Computed values

compound  space group  theory  Sommerfeld coefficient γ [mJ/(mol K²)]
Ti4GeN2  Cmcm  PBEsol with the coupling to phonons  9.67